{"compound": "CaLi2Zn2", "space_group": "I4/mmm", "method": "DFT-PBEsol", "unit cell volume [Å³]": 196.5, "number of formula units Z": 2}
{"compound": "ScCu2InO4", "space_group": "C2/m", "method": "SevenNet-0 (machine-learned potential)", "unit cell volume (Z = 2) [Å³]": 218.8}
{"compound": "LuScO2", "space_group": "R-3m", "method": "DFT-r2SCAN", "unit cell volume (hexagonal axes) [Å³]": 190.3, "number of atoms in the cell": 12}
{"compound": "Ac2CoMnO6", "space_group": "C2/m", "method": "r2SCAN+U", "unit cell volume (20 atoms) [Å³]": 246.2, "volume per atom [Å³]": 12.31}
{"compound": "NaAcCd2O4", "space_group": "I4/mmm", "method": "DFT-r2SCAN", "unit cell volume (Z = 2) [Å³]": 234.6, "volume per atom [Å³]": 14.66}
{"compound": "CdBiO2I", "space_group": "I4mm", "method": "DFT-HSE06", "unit cell volume (10 atoms) [Å³]": 208.8}
{"compound": "Li3HSe", "space_group": "P63/mmc", "method": "r2SCAN+rVV10", "unit cell volume (30 atoms) [Å³]": 362.7, "volume per atom [Å³]": 12.09}
{"compound": "gold (Au)", "method": "PW91", "unit cell volume (4 atoms) [Å³]": 72.80}